Calculated properties

Within HSE, V₃BC₃ [Imm2, #44] is found to have a volume of the conventional unit cell of 111.0 Å³ and a number of atoms in the cell of 14. CsSbF6 [R3m] was studied in GGA-PBE, where its unit cell volume (hexagonal axes, Z = 3) equals 907.2 Å³. LiBiSi₂O₆ [R3, #146] was studied in CHGNet 0.3.0 (machine-learned potential), where its unit-cell volume (hexagonal axes, Z = 3) equals 282.7 Å³. Within r²SCAN, MgB₂C₂ [Pnma, #62] is found to have a conventional cell volume of 191.4 Å³ and a number of formula units Z of 4. Within GGA-PBE, Ba₂TiNbO₆ [P4/mmm, #123] is found to have a conventional cell volume (10 atoms) of 135.9 Å³ and a volume per atom of 13.59 Å³. Within r2SCAN-L, RuPb₂ [I4/mcm, #140] is found to have a unit cell volume of 267.3 Å³, a number of formula units Z of 4 and a volume per atom of 22.28 Å³. Within PET-MAD-S 1.6 (machine-learned potential), MgCl₂ [I4̄2d, #122] is found to have a volume of the conventional unit cell (Z = 4) of 358.9 Å³ and a volume per atom of 29.91 Å³. Within r2SCAN+D3(BJ), SbBN₂ [P2₁/m, #11] is found to have a volume of the unit cell (8 atoms) of 142.8 Å³ and a volume per atom of 17.86 Å³. GaSe₂ [P1̄, #2] was studied in r2SCAN+rVV10, where its cell volume equals 153.8 Å³, its number of atoms in the cell equals 6 and its volume per atom equals 25.63 Å³. Mg₂AuGaSe₄ [I4̄2m, #121] was studied in MS1, where its cell volume (Z = 2) equals 406.2 Å³ and its volume per atom equals 25.39 Å³. Within r²SCAN, La6PdZn2 [P-62m] is found to have a unit cell volume of 263.4 Å³ and a number of formula units Z of 1. rutile NiF₂ [P4₂/mnm, #136] was studied in MACE-MPA-0 (machine-learned potential), where its unit cell volume (6 atoms) equals 68.01 Å³.